DFT results

At the r2SCAN level, Sc8CO3N4 in #166 shows a Fermi-level DOS projected onto Sc 3d orbitals (per eV per Sc atom) of 0.30, a Fermi-level DOS projected onto C 2p orbitals (per eV per C atom) of 0.080, a Fermi-level DOS projected onto O 2p orbitals (per eV per O atom) of 0.033 and a Fermi-level DOS projected onto N 2p orbitals (per eV per N atom) of 0.039.

At the r2SCAN level, YbPd2As2 in #139 shows a Fermi-level DOS projected onto Yb 5d orbitals (per eV per Yb atom) of 0.27, a Fermi-level DOS projected onto Yb 4f orbitals (per eV per Yb atom) of 0.82, a Fermi-level DOS projected onto Pd 4d orbitals (per eV per Pd atom) of 0.27, a Fermi-level DOS projected onto As 4s orbitals (per eV per As atom) of 0.043 and a Fermi-level DOS projected onto As 4p orbitals (per eV per As atom) of 0.29.

At the r2SCAN level, WPd4Pt4 in I4/mmm shows a Fermi-level DOS projected onto W 5d orbitals (per eV per W atom) of 0.63, a Fermi-level DOS projected onto Pd 4d orbitals (per eV per Pd atom) of 0.90 and a Fermi-level DOS projected onto Pt 5d orbitals (per eV per Pt atom) of 0.87.

According to r2SCAN, Ti2Cr3Fe in #166 has a Fermi-level DOS projected onto Ti 3d orbitals (per eV per Ti atom) of 0.46, a Fermi-level DOS projected onto Cr 3d orbitals (per eV per Cr atom) of 0.58 and a Fermi-level DOS projected onto Fe 3d orbitals (per eV per Fe atom) of 0.42.

At the r2SCAN level, YCoRh2C in #123 shows a Fermi-level DOS projected onto Y 4d orbitals (per eV per Y atom) of 0.058, a Fermi-level DOS projected onto Co 3d orbitals (per eV per Co atom) of 0.48, a Fermi-level DOS projected onto Rh 4d orbitals (per eV per Rh atom) of 0.37 and a Fermi-level DOS projected onto C 2p orbitals (per eV per C atom) of 0.12.

According to r2SCAN, SrMnTa2N4 in #63 has a Fermi-level DOS projected onto Sr 4d orbitals (per eV per Sr atom) of 0.010, a Fermi-level DOS projected onto Mn 3d orbitals (per eV per Mn atom) of 0.090, a Fermi-level DOS projected onto Ta 5d orbitals (per eV per Ta atom) of 0.12 and a Fermi-level DOS projected onto N 2p orbitals (per eV per N atom) of 0.022.

According to r2SCAN, LaCo5P3 in #63 has a Fermi-level DOS projected onto La 5d orbitals (per eV per La atom) of 0.29, a Fermi-level DOS projected onto La 4f orbitals (per eV per La atom) of 0.060, a Fermi-level DOS projected onto Co 3d orbitals (per eV per Co atom) of 0.56 and a Fermi-level DOS projected onto P 3p orbitals (per eV per P atom) of 0.17.

At the r2SCAN level, SrAsP2 in #12 shows a Fermi-level DOS projected onto Sr 4d orbitals (per eV per Sr atom) of 0.005, a Fermi-level DOS projected onto As 4s orbitals (per eV per As atom) of 0.002, a Fermi-level DOS projected onto As 4p orbitals (per eV per As atom) of 0.009 and a Fermi-level DOS projected onto P 3p orbitals (per eV per P atom) of 0.039.

At the r2SCAN level, Ba3Au3Zn8 in #71 shows a Fermi-level DOS projected onto Ba 5d orbitals (per eV per Ba atom) of 0.80, a Fermi-level DOS projected onto Au 5d orbitals (per eV per Au atom) of 0.057 and a Fermi-level DOS projected onto Zn 3d orbitals (per eV per Zn atom) of 0.007.

According to r2SCAN, YPt2In in #11 has a Fermi-level DOS projected onto Y 4d orbitals (per eV per Y atom) of 0.44, a Fermi-level DOS projected onto Pt 5d orbitals (per eV per Pt atom) of 0.20, a Fermi-level DOS projected onto In 5s orbitals (per eV per In atom) of 0.13 and a Fermi-level DOS projected onto In 5p orbitals (per eV per In atom) of 0.42.

At the r2SCAN level, La2Rh4InSb3 in #115 shows a Fermi-level DOS projected onto Sb 5p orbitals (per eV per Sb atom) of 0.32.

At the r2SCAN level, HfGa2Al in #139 shows a Fermi-level DOS projected onto Hf 5d orbitals (per eV per Hf atom) of 0.61, a Fermi-level DOS projected onto Ga 4s orbitals (per eV per Ga atom) of 0.012, a Fermi-level DOS projected onto Ga 4p orbitals (per eV per Ga atom) of 0.13 and a Fermi-level DOS projected onto Al 3p orbitals (per eV per Al atom) of 0.089.